Computed values

| Formula | Space group | Method | Result |
|---|---|---|---|
| orthorhombic Zr$_{2}$SrBaO$_{6}$ | Cmmm | HSE06 | calculated band-gap energy 4.69 eV |
| cubic IrMgY$_{4}$ | F-43m | r²SCAN | Y 4d partial density of states at the Fermi level per eV per Y atom 1.17; Ir 5d partial density of states at the Fermi level per eV per Ir atom 0.18 |